Calculated properties

Within r²SCAN, VMn4Co10Ge5 [R-3m] is found to have a V 3d partial density of states at the Fermi level per eV per V atom of 0.75, a Mn 3d partial density of states at the Fermi level per eV per Mn atom of 0.25, a Co 3d partial density of states at the Fermi level per eV per Co atom of 0.23, a Ge 4s partial density of states at the Fermi level per eV per Ge atom of 0.020 and a Ge 4p partial density of states at the Fermi level per eV per Ge atom of 0.14.
Sc5Cu4In [P4/mmm] was studied in r²SCAN, where its Sc 3d partial density of states at the Fermi level per eV per Sc atom equals 0.84, its Cu 3d partial density of states at the Fermi level per eV per Cu atom equals 0.11, its In 5s partial density of states at the Fermi level per eV per In atom equals 0.025 and its In 5p partial density of states at the Fermi level per eV per In atom equals 0.29.
Within r2SCAN+rVV10, La3ScTe4 [Cmmm] is found to have a La 5d partial density of states at the Fermi level per eV per La atom of 0.92, a La 4f partial density of states at the Fermi level per eV per La atom of 0.23, a Sc 3d partial density of states at the Fermi level per eV per Sc atom of 1.50, a Te 5s partial density of states at the Fermi level per eV per Te atom of 0.005 and a Te 5p partial density of states at the Fermi level per eV per Te atom of 0.073.
MgRh3Sn2 [Cmmm] was studied in r²SCAN, where its Rh 4d partial density of states at the Fermi level per eV per Rh atom equals 0.36, its Sn 5s partial density of states at the Fermi level per eV per Sn atom equals 0.050 and its Sn 5p partial density of states at the Fermi level per eV per Sn atom equals 0.19.
BaRh2In [P63/mmc] was studied in r²SCAN, where its Ba 5d partial density of states at the Fermi level per eV per Ba atom equals 0.24, its Rh 4d partial density of states at the Fermi level per eV per Rh atom equals 1.23, its In 5s partial density of states at the Fermi level per eV per In atom equals 0.041 and its In 5p partial density of states at the Fermi level per eV per In atom equals 0.47.
Within r²SCAN, CaSn5 [Immm] is found to have a Ca 3d partial density of states at the Fermi level per eV per Ca atom of 0.28, a Sn 5s partial density of states at the Fermi level per eV per Sn atom of 0.070 and a Sn 5p partial density of states at the Fermi level per eV per Sn atom of 0.35.
Within r²SCAN, RuRh2Pt2 [Immm] is found to have a Ru 4d partial density of states at the Fermi level per eV per Ru atom of 1.24, a Rh 4d partial density of states at the Fermi level per eV per Rh atom of 1.27 and a Pt 5d partial density of states at the Fermi level per eV per Pt atom of 1.01.
Sc4MgPd2Zn [R-3m] was studied in r²SCAN, where its Sc 3d partial density of states at the Fermi level per eV per Sc atom equals 0.78, its Pd 4d partial density of states at the Fermi level per eV per Pd atom equals 0.17 and its Zn 3d partial density of states at the Fermi level per eV per Zn atom equals 0.013.
Within r²SCAN, La3CuAg [Cmcm] is found to have a La 5d partial density of states at the Fermi level per eV per La atom of 1.05, a La 4f partial density of states at the Fermi level per eV per La atom of 0.11, a Cu 3d partial density of states at the Fermi level per eV per Cu atom of 0.11 and an Ag 4d partial density of states at the Fermi level per eV per Ag atom of 0.071.
BaCu2Ge2 [I4/mmm] was studied in r²SCAN, where its Ba 5d partial density of states at the Fermi level per eV per Ba atom equals 0.41, its Cu 3d partial density of states at the Fermi level per eV per Cu atom equals 0.14, its Ge 4s partial density of states at the Fermi level per eV per Ge atom equals 0.037 and its Ge 4p partial density of states at the Fermi level per eV per Ge atom equals 0.48.
CuMnCr4S8 [F-43m] was studied in r²SCAN, where its Cu 3d partial density of states at the Fermi level per eV per Cu atom equals 0.54, its Mn 3d partial density of states at the Fermi level per eV per Mn atom equals 0.23, its Cr 3d partial density of states at the Fermi level per eV per Cr atom equals 0.27 and its S 3p partial density of states at the Fermi level per eV per S atom equals 0.34.
Ti6Ir5Cu [Immm] was studied in r²SCAN, where its Ti 3d partial density of states at the Fermi level per eV per Ti atom equals 1.24, its Ir 5d partial density of states at the Fermi level per eV per Ir atom equals 0.39 and its Cu 3d partial density of states at the Fermi level per eV per Cu atom equals 0.14.
Within r²SCAN, Sc2Mg3Au2Zn [P-4m2] is found to have a Sc 3d partial density of states at the Fermi level per eV per Sc atom of 1.14, an Au 5d partial density of states at the Fermi level per eV per Au atom of 0.064 and a Zn 3d partial density of states at the Fermi level per eV per Zn atom of 0.013.
SrMgPd2Si2 [P-3m1] was studied in r²SCAN, where its Sr 4d partial density of states at the Fermi level per eV per Sr atom equals 0.44, its Pd 4d partial density of states at the Fermi level per eV per Pd atom equals 0.21 and its Si 3p partial density of states at the Fermi level per eV per Si atom equals 0.58.
Within r²SCAN, Ca3Au2In9 [Immm] is found to have a Ca 3d partial density of states at the Fermi level per eV per Ca atom of 0.28, an Au 5d partial density of states at the Fermi level per eV per Au atom of 0.069, an In 5s partial density of states at the Fermi level per eV per In atom of 0.059 and an In 5p partial density of states at the Fermi level per eV per In atom of 0.22.
La2Pt2Sb [P4/mbm] was studied in r²SCAN, where its La 5d partial density of states at the Fermi level per eV per La atom equals 0.64, its La 4f partial density of states at the Fermi level per eV per La atom equals 0.090, its Pt 5d partial density of states at the Fermi level per eV per Pt atom equals 0.21, its Sb 5s partial density of states at the Fermi level per eV per Sb atom equals 0.023 and its Sb 5p partial density of states at the Fermi level per eV per Sb atom equals 0.54.
Within r²SCAN, Y8Si3SeS4 [R-3m] is found to have an Y 4d partial density of states at the Fermi level per eV per Y atom of 0.34, a Si 3p partial density of states at the Fermi level per eV per Si atom of 0.12, a Se 4p partial density of states at the Fermi level per eV per Se atom of 0.047 and a S 3p partial density of states at the Fermi level per eV per S atom of 0.048.
BaSbTeO6 [P312] was studied in r²SCAN, where its Ba 5d partial density of states at the Fermi level per eV per Ba atom equals 0.072, its Sb 5s partial density of states at the Fermi level per eV per Sb atom equals 0.039, its Sb 5p partial density of states at the Fermi level per eV per Sb atom equals 0.005, its Te 5s partial density of states at the Fermi level per eV per Te atom equals 0.85, its Te 5p partial density of states at the Fermi level per eV per Te atom equals 0.005 and its O 2p partial density of states at the Fermi level per eV per O atom equals 0.29.
Within r2SCAN+rVV10, La4GeBiTe2 [P2/m] is found to have a La 5d partial density of states at the Fermi level per eV per La atom of 0.44, a La 4f partial density of states at the Fermi level per eV per La atom of 0.065, a Ge 4s partial density of states at the Fermi level per eV per Ge atom of 0.001, a Ge 4p partial density of states at the Fermi level per eV per Ge atom of 0.097, a Bi 6s partial density of states at the Fermi level per eV per Bi atom of 0.001 and a Bi 6p partial density of states at the Fermi level per eV per Bi atom of 0.071.
Within r²SCAN, FeCo3Ga2 [P4/mmm] is found to have a Fe 3d partial density of states at the Fermi level per eV per Fe atom of 0.089, a Co 3d partial density of states at the Fermi level per eV per Co atom of 0.44, a Ga 4s partial density of states at the Fermi level per eV per Ga atom of 0.021 and a Ga 4p partial density of states at the Fermi level per eV per Ga atom of 0.14.
Within r²SCAN, NaCu3MnS4 [P-43m] is found to have a Cu 3d partial density of states at the Fermi level per eV per Cu atom of 0.23, a Mn 3d partial density of states at the Fermi level per eV per Mn atom of 0.79 and a S 3p partial density of states at the Fermi level per eV per S atom of 0.39.
Within r²SCAN, BaCaPd4 [F-43m] is found to have a Ba 5d partial density of states at the Fermi level per eV per Ba atom of 0.36, a Ca 3d partial density of states at the Fermi level per eV per Ca atom of 0.13 and a Pd 4d partial density of states at the Fermi level per eV per Pd atom of 0.15.
BaCaAu2Sn2 [P-3m1] was studied in r²SCAN, where its Ba 5d partial density of states at the Fermi level per eV per Ba atom equals 0.46, its Ca 3d partial density of states at the Fermi level per eV per Ca atom equals 0.22, its Au 5d partial density of states at the Fermi level per eV per Au atom equals 0.081, its Sn 5s partial density of states at the Fermi level per eV per Sn atom equals 0.016 and its Sn 5p partial density of states at the Fermi level per eV per Sn atom equals 0.47.
Fe4Co2SnSi [P-4m2] was studied in r²SCAN, where its Fe 3d partial density of states at the Fermi level per eV per Fe atom equals 0.62, its Co 3d partial density of states at the Fermi level per eV per Co atom equals 0.87, its Sn 5s partial density of states at the Fermi level per eV per Sn atom equals 0.031, its Sn 5p partial density of states at the Fermi level per eV per Sn atom equals 0.20 and its Si 3p partial density of states at the Fermi level per eV per Si atom equals 0.23.
MoPd4Cu [Pmmm] was studied in r²SCAN, where its Mo 4d partial density of states at the Fermi level per eV per Mo atom equals 1.21, its Pd 4d partial density of states at the Fermi level per eV per Pd atom equals 0.38 and its Cu 3d partial density of states at the Fermi level per eV per Cu atom equals 0.18.
AgAu2Zn2 [C2/m] was studied in r²SCAN, where its Ag 4d partial density of states at the Fermi level per eV per Ag atom equals 0.033, its Au 5d partial density of states at the Fermi level per eV per Au atom equals 0.054 and its Zn 3d partial density of states at the Fermi level per eV per Zn atom equals 0.005.
Sr3Ga4Al7 [C2/m] was studied in r²SCAN, where its Sr 4d partial density of states at the Fermi level per eV per Sr atom equals 0.31, its Ga 4s partial density of states at the Fermi level per eV per Ga atom equals 0.036, its Ga 4p partial density of states at the Fermi level per eV per Ga atom equals 0.21 and its Al 3p partial density of states at the Fermi level per eV per Al atom equals 0.19.
Within r²SCAN, HfIr4Zn2Ga [P4/mmm] is found to have a Hf 5d partial density of states at the Fermi level per eV per Hf atom of 0.16, an Ir 5d partial density of states at the Fermi level per eV per Ir atom of 0.21, a Zn 3d partial density of states at the Fermi level per eV per Zn atom of 0.007, a Ga 4s partial density of states at the Fermi level per eV per Ga atom of 0.008 and a Ga 4p partial density of states at the Fermi level per eV per Ga atom of 0.063.
Rb4NaNp3S8 [R-3m] was studied in r2SCAN+rVV10, where its Np 6d partial density of states at the Fermi level per eV per Np atom equals 0.051, its Np 5f partial density of states at the Fermi level per eV per Np atom equals 1.15 and its S 3p partial density of states at the Fermi level per eV per S atom equals 0.045.
CaSnSe2F [P4/nmm] was studied in r2SCAN+rVV10, where its Ca 3d partial density of states at the Fermi level per eV per Ca atom equals 0.007, its Sn 5s partial density of states at the Fermi level per eV per Sn atom equals 0.15, its Sn 5p partial density of states at the Fermi level per eV per Sn atom equals 0.12, its Se 4p partial density of states at the Fermi level per eV per Se atom equals 0.14 and its F 2p partial density of states at the Fermi level per eV per F atom equals 0.002.
Within r²SCAN, Cu2Cr3SnS8 [R-3m] is found to have a Cu 3d partial density of states at the Fermi level per eV per Cu atom of 0.70, a Cr 3d partial density of states at the Fermi level per eV per Cr atom of 0.22, a Sn 5s partial density of states at the Fermi level per eV per Sn atom of 0.008, a Sn 5p partial density of states at the Fermi level per eV per Sn atom of 0.023 and a S 3p partial density of states at the Fermi level per eV per S atom of 0.39.
Within r²SCAN, YZrIn2 [P4/mmm] is found to have an Y 4d partial density of states at the Fermi level per eV per Y atom of 0.76, a Zr 4d partial density of states at the Fermi level per eV per Zr atom of 1.15, an In 5s partial density of states at the Fermi level per eV per In atom of 0.039 and an In 5p partial density of states at the Fermi level per eV per In atom of 0.24.